crystal; space group; functional; theoretical smallest direct gap [eV]
Yb3AgO6; P-1; HSE06; 2.18